First-principles data

formula  symmetry  system  measured  functional  remark  result
monoclinic Pr2Te4O11  C2/c, #15  absolute temperature 600 K  -  r2SCAN  -  cubic force at classical thermal amplitudes (% of harmonic) 23; percent of heat-carrying phonon scattering due to four-phonon processes 19; off-diagonal contribution to lattice thermal conductivity in percent 44
cubic NaBaP  F-43m, #216  -  -  PBEsol  -  imaginary part of the refractive index at 193 nm 1.583
Sr4RhTaO8  Cmmm  La on Sr's site, site 4i at 0 0.35 0  -  HSE06  -  (+/0) level relative to the valence band maximum 2.88 eV; donor ionization energy (+/0) 0.62 eV; acceptor ionization energy (0/-) 3.11 eV; (0/-) level's depth below the conduction band minimum 0.39 eV
rhombohedral Bi6SeO12  R-3, #148  N substitutional on O, 18f (0.04, 0.16, 0.89)  -  r2SCAN with HSE06 band edges  -  (3+/2+) level relative to the valence band maximum 0.70 eV; (3+/2+) level's depth below the conduction band minimum 2.32 eV; acceptor ionization energy (0/-) 1.68 eV; (0/-) level's depth below the conduction band minimum 1.35 eV
sinoite (Si2N2O)  -  O antisite on the N site next to an O antisite on the N site  -  r2SCAN  the host may rearrange around O_N–O_N(-1)  (-/2-) level relative to the valence band maximum 4.69 eV
trigonal Rb3Ho(AsO4)2  P-3m1, #164  -  -  r2SCAN  -  n-type DOS effective mass 0.44 m₀; effective density of states for electrons at T = 300 K 7.3e+18 cm⁻³; energy of the next conduction band above the lowest one 1.46 eV; effective mass (holes) 7.2 m₀; hole DOS effective mass 8.4 m₀; valence band effective density of states N_v at 300 K 6.1e+20 cm⁻³
cubic Laves phase NbCo2  -  (001)-plane biaxial strain: +2%  -  BLYP  -  DOS within ~0.2 eV of E_F 1.802 states/eV per atom; ΔE vs. the undeformed cell 9.497 meV per atom; average in-plane stress (σ_xx + σ_yy)/2 (tensile > 0) 5.649 GPa
rhombohedral K2Zr(BO3)2  R-3m, #166  -  -  r2SCAN  -  energy above hull (E_hull) 0.0 meV per atom; atomization energy per atom 6.19 eV atom⁻¹; mass density 3.37 g/cm^3
hexagonal TiO  P-62m, #189  -  -  MACE-MPA-0 (machine-learned potential)  -  incompressibility 180 GPa
triclinic TiSn4O10  P-1, #2  Ag interstitial  -  the study of a defect (r2SCAN, against HSE06's band edges)  -  defect formation energy E_f (E_F at midgap, most favorable chemical potentials) 3.30 eV; Ag_i formation energy (E_F at midgap, elemental Ag reference) 3.30 eV
PdRhO4  P21/c  -  -  r2SCAN  -  cell volume per atom 10.4 Å^3/atom
SrCuSi4O10  P4/ncc  -  refractive index = 1.628 (at 589 nm, middle principal value)  r2SCAN and HSE06  -  optical dielectric constant 2.57; ε_0 − ε_∞ 3.16; RI 1.60; optical anisotropy Δn 0.049; reflectance R (hν < E_g) 0.053; electronic polarizability α_e 17.5 Å³ per formula unit